crystal	symmetry	case	functional	remark	result
Zr₃RuO	#63	-	r²SCAN	-	nearest neighbours (Zr–O) 2.32 Å; nearest neighbours (Zr–Ru) 2.72 Å
Th(SeO₃)₂ (thorium selenite)	#14	-	r²SCAN	-	field gradient Vzz (Th) 18.6 ×10²¹ V/m²; field gradient's asymmetry (Th) 0.84; quadrupole coupling size (Th) 1397 MHz; highest NQR line (Th) 379 MHz
sinoite (disilicon dinitride oxide)	-	hydrogen at an interstitial site paired with hydrogen at an interstitial site	PBE0	the host may rearrange around H_i–H_i(-2)	transition level above valence band (0/-2) 5.92 eV
GeS monolayer/Ti(10-11) interface	-	-	r2SCAN+rVV10	the sheet didn't stay whole	unrelaxed work of separation 5.492 J/m²; work function of the contact 4.317 eV; change of vacuum level on adding the sheet 0.156 eV
tetragonal silicon disulfide	-	under uniaxial strain of +1% in the [100] direction, other dimensions fixed	MN12-SX	-	theoretical smallest direct gap 4.345 eV
YInAl₂N₄	#82	neutral yttrium vacancy, 40-site supercell	r2SCAN+rVV10	-	net spin moment of the cell 3 μB; largest spin moment on one atom 0.520 μB
ThRuSi3	I4mm	-	PBEsol with spin–orbit coupling	-	resistivity at 300 K 30.0 μΩ cm
AgPu(PO₄)₂	#2	-	r²SCAN	-	mean electron effective mass 17.00 electron masses